Computed values

Calculations on P4Se3 (space group R3m, rhombohedral) (temperature: 600, bands: hse06, carriers: holes, doping: 21) with strained cells' levels (r2SCAN, without spin-orbit coupling) yield a deformation potential constant for holes of 1.2 eV. With strained cells' levels (r2SCAN, without spin-orbit coupling), we obtain for karrooite (MgTi2O5) a deformation potential constant for holes of 2.3 eV. Calculations on Tl2Ag2SnTe4 (space group Fmm2, orthorhombic) with strained cells' levels (r2SCAN, without spin-orbit coupling) yield a deformation potential constant for holes of 1.8 eV.